compound & space group & method & result \\
\hline
NiRh$_{4}$ZnAl$_{2}$ & P4/mmm, #123 & r2SCAN meta-GGA & plasma frequency ω$_{p}$ 4.43 eV; square root of the mean-square Fermi velocity 5.31 ×10⁵ m/s; figure of merit ρ$_{0λ}$ 17.7 ×10⁻¹⁶ Ω m²; lowest free-carrier plasma energy 4.36 eV; max. plasma freq. 4.47 eV; ρ$_{0λ}$ along the best axis 17.2 ×10⁻¹⁶ Ω m² \\
Sc$_{2}$PaMoO$_{8}$ & Cmmm, #65 & r2SCAN meta-GGA & T$_{MFA}$ 39 K; Θ$_{CW}$ -4.2 K \\